Simulation summary

[DFT-r2SCAN] double perovskite tricalcium tellurate(010) slab, O-terminated, with O and CaO beneath: surface relaxation Δz of the outer O atoms (relative to the slab center, outward positive) = -0.38 angstrom
[DFT-r2SCAN] Pu2Pt2In(201) slab (#127), Pt-terminated, with Pu beneath: surface relaxation Δz of the outer Pt atoms (relative to the slab center, outward positive) = -0.28 angstrom
[DFT-r2SCAN] Ca3Ag4In2(20-1) slab (#12), CaAg-terminated, with Ag beneath: surface relaxation Δz of the outer Ca atoms (relative to the slab center, outward positive) = -0.23 angstrom, surface relaxation Δz of the outer Ag atoms (relative to the slab center, outward positive) = -0.50 angstrom
[DFT-r2SCAN] Ti3Rh2In3(10-10) slab (#189), terminated by a half-occupied layer of TiIn, with In beneath: surface relaxation Δz of the outer Ti atoms (relative to the slab center, outward positive) = -0.47 angstrom, surface relaxation Δz of the outer In atoms (relative to the slab center, outward positive) = 0.05 angstrom
[DFT-r2SCAN] YIrGe2(100) slab (#71), YIrGe2-terminated, with YIrGe2 beneath: surface relaxation Δz of the outer Ir atoms (relative to the slab center, outward positive) = -0.12 angstrom, surface relaxation Δz of the outer Ge atoms (relative to the slab center, outward positive) = 0.21 angstrom
[r2SCAN+U] CaCo2F6(10-10) slab (#162), CoF2-terminated, with CaF2 beneath: surface relaxation Δz of the outer Co atoms (relative to the slab center, outward positive) = -0.10 angstrom, surface relaxation Δz of the outer F atoms (relative to the slab center, outward positive) = 0.01 angstrom
[r2SCAN+U] rhombohedral CoZrF6 (R-3), (10-14) surface, ending in half a plane of F over half a plane of F and CoZrF2: surface relaxation Δz of the outer F atoms (relative to the slab center, outward positive) = 0.11 angstrom
[DFT-r2SCAN] AgNi(SO4)2(010) slab (#2), terminated by O (out of SO), with S (out of SO) and O beneath: surface relaxation Δz of the outer O atoms (relative to the slab center, outward positive) = -0.10 angstrom
[DFT-r2SCAN] Ba6Si2O(010) slab (#14), Ba-terminated, with Ba and Si beneath: surface relaxation Δz of the outer Ba atoms (relative to the slab center, outward positive) = -0.18 angstrom
[DFT-r2SCAN] Hf5Al3N(0001) slab (#193), terminated by a half-occupied layer of Hf2N, with Hf3Al3 beneath: surface relaxation Δz of the outer Hf atoms (relative to the slab center, outward positive) = 0.08 angstrom, surface relaxation Δz of the outer N atoms (relative to the slab center, outward positive) = -0.44 angstrom
[r2SCAN+rVV10] CaLa2Se3(10-10) slab (#164), terminated by a half-occupied layer of CaSe, with LaSe beneath: surface relaxation Δz of the outer Ca atoms (relative to the slab center, outward positive) = -0.30 angstrom, surface relaxation Δz of the outer Se atoms (relative to the slab center, outward positive) = 0.00 angstrom
[DFT-r2SCAN] UFeSi(001) slab (#62), U-terminated, with Si beneath: surface relaxation Δz of the outer U atoms (relative to the slab center, outward positive) = -0.64 angstrom
[DFT-r2SCAN] KPO2NH(10-11) slab (#148), O-terminated, with KO beneath: surface relaxation Δz of the outer O atoms (relative to the slab center, outward positive) = -0.09 angstrom
[DFT-r2SCAN] K3Nb3O6(BO3)2 (P-62m), (10-10) surface, ending in half a plane of O over K: surface relaxation Δz of the outer O atoms (relative to the slab center, outward positive) = -0.08 angstrom
[r2SCAN+U] Ba2CoSi2O7(100) slab (#113), O-terminated, with Ba beneath: surface relaxation Δz of the outer O atoms (relative to the slab center, outward positive) = -0.07 angstrom
[DFT-r2SCAN] fluorite europous fluoride(111) slab, F-terminated, with Eu beneath: surface relaxation Δz of the outer F atoms (relative to the slab center, outward positive) = -0.08 angstrom
[DFT-r2SCAN] MgTiZn2 (P4/mmm), (001) surface, ending in half a plane of MgTi over 2 Zn: surface relaxation Δz of the outer Mg atoms (relative to the slab center, outward positive) = 0.39 angstrom, surface relaxation Δz of the outer Ti atoms (relative to the slab center, outward positive) = -1.51 angstrom
[DFT-r2SCAN] YbCuGa3(112) slab (#12), Cu-terminated, with Ga beneath: surface relaxation Δz of the outer Cu atoms (relative to the slab center, outward positive) = -0.26 angstrom
[DFT-r2SCAN] 4H-germanium(0001) slab, Ge-terminated, with Ge, pattern: 2 of 2 that end so beneath: surface relaxation Δz of the outer Ge atoms (relative to the slab center, outward positive) = 0.00 angstrom
[DFT-r2SCAN] MnAuSb (F-43m), (100) surface, ending in half a plane of Au over MnSb: surface relaxation Δz of the outer Au atoms (relative to the slab center, outward positive) = -0.92 angstrom
[DFT-r2SCAN] thortveitite (scandium pyrosilicate) (#12), (010)-oriented surface, Sc-terminated, with 2 O beneath: surface relaxation Δz of the outer Sc atoms (relative to the slab center, outward positive) = -0.26 angstrom
[r2SCAN+U] GaMoF6 (R-3), (01-12) surface, ending in F over 2 F: surface relaxation Δz of the outer F atoms (relative to the slab center, outward positive) = -0.01 angstrom
[r2SCAN+rVV10] TiS3 (P21/m), (001) surface, ending in 2 S over Ti: surface relaxation Δz of the outer S atoms (relative to the slab center, outward positive) = 0.01 angstrom
[DFT-r2SCAN] TaNbMn2 (P4/mmm), (102) surface, ending in TaNbMn2 over TaNbMn2: surface relaxation Δz of the outer Mn atoms (relative to the slab center, outward positive) = -0.17 angstrom, surface relaxation Δz of the outer Ta atoms (relative to the slab center, outward positive) = -0.03 angstrom, surface relaxation Δz of the outer Nb atoms (relative to the slab center, outward positive) = 0.02 angstrom